Calculated properties

Calculations on Li4MgTe3 [P-43m] with r²SCAN+rVV10 yield a heat of formation of -0.81 eV per atom. With r2SCAN, we obtain for LaIr [Pnma] a heat of formation of -0.72 eV per atom.